Calculated properties

With PBEsol, we obtain for In3PAs2 in C2221 a cell volume V of 654.5 Å³ and a number of formula units Z of 4.

Calculations on B5N3Sb2 in Imm2, #44 with PET-MAD-S 1.6 (machine-learned potential) yield a cell volume of 216.6 Å³, a number of atoms in the cell of 20 and a volume per atom of 10.83 Å³.

With PBE, we obtain for scandium molybdenum silicide (Sc2Mo3Si) in P63/mmc, #194 a conventional cell volume (Z = 2) of 209.9 Å³ and a volume per atom of 17.49 Å³.

With PW91, we obtain for copper scandium oxide (CuScO2) in P-6m2, #187 a cell volume V (4 atoms) of 49.83 Å³ and a volume per atom of 12.46 Å³.

With BEEF-vdW, we obtain for RuW3CN3 in P-6m2, #187 a volume of the conventional unit cell (Z = 1) of 83.05 Å³.

Calculations on the W-Cu-Rh compound W2CuRh in Pmm2, #25 with LDA yield a unit-cell volume of 54.99 Å³, a number of formula units Z of 1 and a volume per atom of 13.75 Å³.

With r2SCAN, we obtain for cesium gold sulfide (CsAu3S2) in P-3m1, #164 a conventional cell volume of 180.2 Å³ and a number of atoms in the cell of 6.

Calculations on lead cobalt niobium oxide (Pb2CoNbO6) in Fm-3m, #225 with PET-OMAD-S (machine-learned potential) yield a conventional cell volume (40 atoms) of 471.3 Å³ and a volume per atom of 11.78 Å³.

Calculations on magnesium cadmium zinc oxide (MgCd2Zn3O6) in P3m1, #156 with r2SCAN yield a volume of the conventional unit cell of 158.3 Å³ and a number of formula units Z of 1.

With r2SCAN, we obtain for HfGe3O8 in Cmmm a unit-cell volume (Z = 2) of 242.9 Å³.

With PBE, we obtain for lead tantalum selenide (PbTaSe2) in P-6m2, #187 a volume of the conventional unit cell of 99.76 Å³ and a number of atoms in the cell of 4.

With r2SCAN+rVV10, we obtain for terbium indium zirconium sulfide (TbInZrS5) in Pnma, #62 a unit cell volume (32 atoms) of 770.2 Å³.